{"formula": "MnFeSn4", "sg": "I422", "xc": "PBEsol+DMFT at 600 K with a fixed double counting", "magnetic-ion PDOS normalized to the total DOS at the poorer DMFT gap edge (0 when the gap is absent or determined by a wide band) [%]": 0.00, "DMFT average long-lived local moment per Mn atom [μ_B]": 2.82}
{"formula": "RuWO4", "sg": "P21", "case": "double counting: following, bands: r2scan, kelvin: 600", "xc": "r2SCAN+DMFT at 600 K", "magnetic-ion PDOS normalized to the total DOS at the poorer DMFT gap edge (0 when the gap is absent or determined by a wide band) [%]": 0.00}
{"formula": "Fe6Co2Al", "sg": "#164", "case": "j: 1.0, double counting: fixed, bands: r2scan, kelvin: 600", "xc": "r2SCAN+DMFT at 600 K with J = 1 eV and a fixed double counting", "magnetic-ion PDOS normalized to the total DOS at the poorer DMFT gap edge (0 when the gap is absent or determined by a wide band) [%]": 0.00}
{"formula": "Fe5AlSi4", "sg": "P212121", "case": "double counting: fixed, bands: r2scan, kelvin: 600", "xc": "r2SCAN+DMFT at 600 K with a fixed double counting", "magnetic-ion PDOS normalized to the total DOS at the poorer DMFT gap edge (0 when the gap is absent or determined by a wide band) [%]": 0.00, "DMFT average long-lived local moment per Fe atom [μ_B]": 0.25}
{"formula": "Ti3Ir3Al2", "sg": "#160", "xc": "r2SCAN+DMFT at 600 K with a fixed double counting", "magnetic-ion PDOS normalized to the total DOS at the poorer DMFT gap edge (0 when the gap is absent or determined by a wide band) [%]": 0.00}
{"formula": "HfFeAl", "sg": "#63", "case": "double counting: fixed, bands: pbesol, kelvin: 600", "xc": "PBEsol+DMFT at 600 K with a fixed double counting", "magnetic-ion PDOS normalized to the total DOS at the poorer DMFT gap edge (0 when the gap is absent or determined by a wide band) [%]": 0.00}
{"formula": "Mn5Ga3Ge2", "sg": "#63", "xc": "PBEsol+DMFT at 600 K with a fixed double counting", "magnetic-ion PDOS normalized to the total DOS at the poorer DMFT gap edge (0 when the gap is absent or determined by a wide band) [%]": 0.00, "DMFT average long-lived local moment per Mn atom [μ_B]": 2.66}
{"formula": "Mg3CoNiAl", "sg": "#216", "case": "double counting: fixed, bands: r2scan, kelvin: 600", "xc": "r2SCAN+DMFT at 600 K with a fixed double counting", "magnetic-ion PDOS normalized to the total DOS at the poorer DMFT gap edge (0 when the gap is absent or determined by a wide band) [%]": 0.00}